First-principles data

With PBEsol, at 300 K with vibrations, on the crystal relaxed again in that, we obtain for MgFe2O4 (magnesium ferrite) (space group Imma) a unit cell volume (28 atoms) of 287.3 Å³.
Calculations on MgZrO3 (magnesium zirconate) (space group R-3) with DFT-r2SCAN yield a cell volume (hexagonal axes) of 348.2 Å³, a number of atoms in the cell of 30 and a volume per atom of 11.61 Å³.
Calculations on fcc cadmium with PET-OMAD-S (machine-learned potential) yield a unit cell volume of 82.92 Å³ and a number of atoms in the cell of 4.
Calculations on CH6F6N3Sb (space group R-3m) with r²SCAN+D3(BJ) yield a cell volume V (hexagonal axes, Z = 6) of 1010 Å³ and a volume per atom of 9.900 Å³.